DFT results

HgC12F23 [P-1], gap: HSE06, wavelength: 589, thickness: 500 by r2SCAN with independent particles and HSE06's gap -> polarization-dependent absorption edge shift 0.85 eV, optical absorption coefficient α at 589 nm 0.00 per μm, maximum theoretical power conversion efficiency (PCE) of a solar absorber layer 500 nm thick 0.0 %, ε∞ (IPA) 2.25, Abbe number (νd) 41.5
CuMnInSe3 [Cm] by r2SCAN+rVV10 with independent particles and HSE06's gap -> polarization-dependent absorption edge shift 0.21 eV, ε∞ (IPA) 7.60, optical absorption coefficient α at 589 nm 7.39 per μm